| Crystal | Space group | System | Theory | Result |
|---|---|---|---|---|
| gold monocyanide (AuCN) | P6mm, no. 183 | - | r2SCAN+rVV10 and r2SCAN | frequency of the strongest Raman-active phonon 2273 cm^-1; % of total integrated Raman intensity in the dominant peak 89; Raman scattering efficiency S of the strongest mode 3000 ×10⁻⁹ per cm per sr; Raman efficiency summed over all modes 3400 ×10⁻⁹ per cm per sr; average high-frequency dielectric constant ε$_∞$ 6.27 |
| tin diselenide/W$_{0.25}$Mo$_{0.75}$S$_2$ bilayer | - | - | r2SCAN+rVV10 with HSE06 band edges | conduction band offset (SnSe2 relative to W0.25Mo0.75S2) -0.965 eV |
| Nb$_3$AsTe$_3$ | P6$_3$/m, no. 176 | - | r2SCAN meta-GGA | magnitude of the As quadrupole coupling constant 1.95 MHz; position of the highest-frequency peak in the arsenic NQR spectrum 0.974 MHz; Te-site V$_{zz}$ -13.8 ×10²¹ V/m²; η$_Q$(Te) 0.03 |
| hafnium triselenide (HfSe$_3$) | P2$_1$/m, no. 11 | point defect Sb$_\text{Se}$, crystallographic site 2e, x/a = 0.61, y/b = 0.25, z/c = 0.83 | r2SCAN+rVV10 with HSE06 band edges | emission FWHM at 300 K for hole capture in charge state -1 0.24 eV |
| V-W-Mo compound VW$_4$Mo | P-3m1, no. 164 | - | r2SCAN meta-GGA | N(E$_F$) including spin-orbit coupling 0.38 per eV per atom |
| CsTlPaCl$_6$ (cesium thallium protactinium chloride) | P-31c, no. 163 | - | r2SCAN+rVV10 | formation energy relative to the convex hull 58 meV per atom; E$_{coh}$ 4.07 eV/atom; density 4.14 g cm⁻³; spin-orbit-corrected formation energy per atom -2.059 eV/atom |
| ZrSe (zirconium selenide) | P6$_3$/mmc, no. 194 | - | r2SCAN meta-GGA | incompressibility 124 GPa |
| Sc$_5$Sn$_2$Sb (scandium tin antimonide) | I4/mcm, no. 140 | - | r2SCAN meta-GGA | net spin moment 0.30 μB/atom |